First-principles data

* Ca3Pd (Pnma, No. 62): DFT (r2SCAN) Drude plasma energy 2.7 eV, RMS Fermi speed 0.40 ×10⁶ m/s, ω_log 9.2 meV, ħω̄_2 13 meV, product λ⟨ω²⟩ of electron-phonon coupling strength and mean-square phonon energy 25 meV², λ-weighted median phonon energy 9.2 meV